Within SevenNet-l3i5 (machine-learned potential), PdAlSb (space group F4̄3m) is found to have a unit cell volume (12 atoms) of 240.4 Å³.

Within DFT (LDA), cubic GeTe (space group Fm-3m) is found to have a conventional cell volume of 200.0 Å³ and a number of formula units Z of 4.

Within SevenNet-l3i5 (machine-learned potential), Cd₂HgZnTe₃S (space group Pmm2) is found to have a volume of the unit cell of 255.4 Å³ and a number of atoms in the cell of 8.

Zr₂Si (space group P4/nmm) was studied in DFT-PBEsol, where its volume of the conventional unit cell equals 114.2 Å³, its number of atoms in the cell equals 6 and its volume per atom equals 19.03 Å³.